Computed values

With DFT (r2SCAN), we obtain for Pb2ZnF6 (space group I4/mmm, no. 139) (remark: without LO-TO splitting) a highest optical phonon frequency at Γ of 493 cm^-1. With r²SCANh, we obtain for CsLi3TiS4 (space group R3m, no. 160) an average volume per atom of 27.0 Å³/atom.